Computed values

r2SCAN+U gives In<sub>2</sub>NiGeO<sub>6</sub> (R3) a magnetic moment of 0.00 μB/formula unit.
r2SCAN predicts that Mg<sub>5</sub>CaSbAs<sub>3</sub> (P3m1) has a total spin moment per formula unit of 0.00 μB.
r2SCAN+rVV10 gives Nb<sub>2</sub>KrF<sub>12</sub> (C2/m) a magnetic moment per formula unit of 0.00 μB.
r2SCAN+rVV10 predicts that NbTa<sub>2</sub>Te<sub>6</sub> (C2/m) has a total magnetic moment per formula unit of 0.00 μB.